Simulation summary

tetragonal Ni2BeZn (P4/mmm, no. 123) by DFT (r2SCAN) => net moment per formula unit 0.00 μB
cubic Re2CoGa (F-43m, no. 216) by DFT (r2SCAN) (remark: another spin order may be lower) => net moment per formula unit 1.91 μB